DFT results

| Compound | Symmetry | System | Functional | Remark | Result |
|---|---|---|---|---|---|
| hexagonal Ge3 Ti5 | P6_3/mcm | Ir_{Ge} center, 1 in 12 | r2SCAN meta-GGA | - | lattice parameter a 7.552 Å; c-axis lattice parameter 5.203 Å; avg. dopant–NN distance (11 neighbors) 2.732 Å; lattice volume change on a per-atom basis 0.208 % |
| orthorhombic Hf1 N3 Zr2 | Immm | - | r2SCAN meta-GGA | - | magnitude of the Zr quadrupole coupling constant 6.57 MHz; highest pure quadrupole resonance frequency of zirconium 1.92 MHz |
| orthorhombic O1 Ti2 Zr1 | Imma | - | DFT-LDA | doubtful: it includes the strain energy of another functional's geometry | formation energy referenced to the R-3c phases of Zr3O and Ti3O -33.06 meV/atom |
| tetragonal Ca1 Cu2 Hf1 | P4/mmm | - | r2SCAN meta-GGA | - | average Bader volume per Ca atom 14.8 Å^3; average Bader volume per Hf atom 15.5 Å^3; average Bader volume per Cu atom 23.2 Å^3 |
| Sc3IrO6 | R-3 | - | Boltzmann equation in r2SCAN | - | Wigner coherence term as a fraction of the total lattice thermal conductivity at room temperature (r2SCAN, Boltzmann transport) 4.79 %; κL,max/κL,min at room temperature (r2SCAN, BTE) 1.02; r2SCAN phonon thermal conductivity κph in the direction of poorest heat conduction at room temperature 11.5 W/(m K); average phonon broadening relative to mode frequency at room temperature from the BTE with the r2SCAN functional 1.18 %; direction-averaged lattice contribution to the thermal conductivity at room temperature from Boltzmann transport theory at the r2SCAN level 11.58 W/(m K) |
| orthorhombic Ge2 Ir1 Ru1 | Pmc2_1 | - | DFT (PBEsol) | - | lowest Γ-point phonon frequency excluding acoustic modes (imaginary reported as negative) 95.00 cm-1; electron-phonon coupling constant λ 0.379; electron mean free path λ (300 K) 4.711 nm |
| GdTe | Fm-3m | (111) surface, ending in half a plane of Gd over Te | r2SCAN+rVV10 | - | change in distance of the outermost Gd atoms from the slab midplane on relaxation -0.32 Å |
| tetragonal erbium pyrogermanate | P4_12_12 | O_{i} center | r2SCAN with HSE06 band edges | further charges may be stable | no. of unpaired e⁻ (charge +2) 0.00; no. of unpaired e⁻ (charge +1) 1; no. of unpaired e⁻ (charge 0) 0.00; no. of unpaired e⁻ (charge -2) 0.00 |
| monoclinic O5 Sb1 Ta1 | C2/c | p-type carriers | HSE06+SOC | - | Seebeck coefficient at 900 K and a carrier concentration of 1e+18 cm⁻³ 752 μV/K; Seebeck coefficient at 900 K and a carrier concentration of 1e+19 cm⁻³ 554 μV/K; Seebeck coefficient at 900 K and a carrier concentration of 1e+20 cm⁻³ 358 μV/K; Seebeck coefficient at 900 K and a carrier concentration of 1e+21 cm⁻³ 181 μV/K |
| cubic double perovskite strontium aluminum tantalate | - | - | DD-RSH-CAM | - | calculated widest DOS gap near the Fermi level EF 6.716 eV; calculated energy gap between occupied and unoccupied states 6.716 eV |
| CdZn3O4 | Amm2 | - | HLE17 | - | hole effective mass (harmonic mean over directions) 0.844 m_e |
| monoclinic Cu6 S8 Se4 Sn3 Zn3 | Cm | Al_{Sn} center, site 2a at 0.33 0 0.17 | r2SCAN with HSE06 band edges | - | (-1/0) thermodynamic transition level above the valence band edge 0.05 eV; (-1/0) thermodynamic transition level below the conduction band edge 0.88 eV |
| cubic Os2 Sc1 Zr1 | Fm-3m | - | r2SCAN meta-GGA | - | mean atomic volume 16.9 A^3/atom |
| Co8NiSi4B2 | I-42m | - | r2SCAN meta-GGA | - | d(log moment)/d(log volume) 1.39; bulk modulus B 230 GPa |
| monoclinic Al1 Cu2 S1 Se2 | Cc | at 300 K | r2SCAN meta-GGA | metallic, and in good metals electrons carry most of the heat; the lattice part leaves out scattering by electrons, so may be too high | lattice contribution to the thermal conductivity parallel to a 8.2 W/(m K); lattice thermal conductivity along the b axis 7.7 W/(m K); lattice thermal conductivity along the c axis 8.4 W/(m K) |
| Mo2CrTiN4 | P-3m1 | - | MACE-MPA-0 (machine-learned potential) | - | arithmetic mean of the Voigt and Reuss shear moduli 171.4 GPa; Young's modulus E in the Hill approximation 447.9 GPa; elastic modulus C11 604.2 GPa; elastic modulus C12 256.5 GPa; elastic modulus C13 264.0 GPa; elastic modulus C33 703.5 GPa |